Ti3O3N2 (Cmc21) (300 K) was studied in r2SCAN, where its frequency below which heat is carried (50%) equals 75 cm-1 and its frequency below which heat is carried (90%) equals 253 cm-1.
Within r2SCAN, CsPdAlF6 (Pnma) (at 300 K) is found to have a frequency below which heat is carried (50%) of 140 cm-1 and a frequency below which heat is carried (90%) of 536 cm-1.
Within r2SCAN, lithium cerium nitride (Li2CeN2) (P-3m1) (300 K) is found to have a frequency below which heat is carried (50%) of 83 cm-1 and a frequency below which heat is carried (90%) of 161 cm-1.
V3Rh (Pm-3n) (at 300 K) was studied in r2SCAN, where its frequency below which heat is carried (50%) equals 139 cm-1 and its frequency below which heat is carried (90%) equals 246 cm-1.
Within r2SCAN, Y(CN2)F (P21/m) (600 K) is found to have a frequency below which heat is carried (50%) of 81 cm-1 and a frequency below which heat is carried (90%) of 227 cm-1.
cubic trihafnium tetranitride (I-43d) (600 K) was studied in r2SCAN, where its frequency below which heat is carried (50%) equals 95 cm-1 and its frequency below which heat is carried (90%) equals 366 cm-1.
barium calcium magnesium germanide (BaCaMg2Ge2) (P-3m1) (300 K) was studied in r2SCAN, where its frequency below which heat is carried (50%) equals 45 cm-1 and its frequency below which heat is carried (90%) equals 149 cm-1.
Cr2SeS3 (P3m1) (300 K) was studied in r²SCAN+rVV10, where its frequency below which heat is carried (50%) equals 90 cm-1 and its frequency below which heat is carried (90%) equals 168 cm-1.
Within r²SCAN+rVV10, CaYAsSe (R3m) (600 K) is found to have a frequency below which heat is carried (50%) of 82 cm-1 and a frequency below which heat is carried (90%) of 136 cm-1.
Within r2SCAN, titanium tin oxide (Ti3Sn7O20) (Cmmm) (300 K) is found to have a frequency below which heat is carried (50%) of 84 cm-1 and a frequency below which heat is carried (90%) of 186 cm-1.
Within r2SCAN, Ca2BeSi2O7 (P-421m) (600 K) is found to have a frequency below which heat is carried (50%) of 89 cm-1 and a frequency below which heat is carried (90%) of 588 cm-1.
DyWB4 (Pbam) (at 600 K) was studied in r2SCAN, where its frequency below which heat is carried (50%) equals 87 cm-1 and its frequency below which heat is carried (90%) equals 153 cm-1.
MgCdSi2As4 (I-4) (600 K) was studied in r2SCAN, where its frequency below which heat is carried (50%) equals 34 cm-1 and its frequency below which heat is carried (90%) equals 113 cm-1.
NaNd3GeS7 (P63) (300 K) was studied in r2SCAN, where its frequency below which heat is carried (50%) equals 38 cm-1 and its frequency below which heat is carried (90%) equals 92 cm-1.
potassium chromium vanadium oxide (KCrV2O7) (P2/c) (600 K) was studied in r²SCAN+U, where its frequency below which heat is carried (50%) equals 71 cm-1 and its frequency below which heat is carried (90%) equals 384 cm-1.
Within r2SCAN, Rb2USi4O12 (P-1) (at 300 K) is found to have a frequency below which heat is carried (50%) of 157 cm-1 and a frequency below which heat is carried (90%) of 619 cm-1.
Within r2SCAN, full-Heusler Ru2TiGe (600 K) is found to have a frequency below which heat is carried (50%) of 140 cm-1 and a frequency below which heat is carried (90%) of 219 cm-1.
Within r2SCAN, half-Heusler ZrRhBi (600 K) is found to have a frequency below which heat is carried (50%) of 54 cm-1 and a frequency below which heat is carried (90%) of 98 cm-1.
half-Heusler ZrPdSn (600 K) was studied in r2SCAN, where its frequency below which heat is carried (50%) equals 74 cm-1 and its frequency below which heat is carried (90%) equals 151 cm-1.
La-438 (I4/mmm) (300 K) was studied in r²SCAN+U, where its frequency below which heat is carried (50%) equals 80 cm-1 and its frequency below which heat is carried (90%) equals 363 cm-1.
rubidium yttrium telluride (RbYTe2) (P63/mmc) (300 K) was studied in r²SCAN+rVV10, where its frequency below which heat is carried (50%) equals 49 cm-1 and its frequency below which heat is carried (90%) equals 98 cm-1.
bismuth nickel zirconium oxide (Bi2NiZrO6) (P21/c) (300 K) was studied in r²SCAN+U, where its frequency below which heat is carried (50%) equals 53 cm-1 and its frequency below which heat is carried (90%) equals 231 cm-1.
LBO (LBO) (300 K) was studied in r2SCAN, where its frequency below which heat is carried (50%) equals 72 cm-1 and its frequency below which heat is carried (90%) equals 259 cm-1.
NaH6TeO6F (R3) (300 K) was studied in r²SCAN+rVV10, where its frequency below which heat is carried (50%) equals 49 cm-1 and its frequency below which heat is carried (90%) equals 119 cm-1.
silicon sesquitelluride (P-31m) (600 K) was studied in r²SCAN+rVV10, where its frequency below which heat is carried (50%) equals 36 cm-1 and its frequency below which heat is carried (90%) equals 65 cm-1.
Within r2SCAN, Si2BP (I-42d) (at 300 K) is found to have a frequency below which heat is carried (50%) of 128 cm-1 and a frequency below which heat is carried (90%) of 254 cm-1.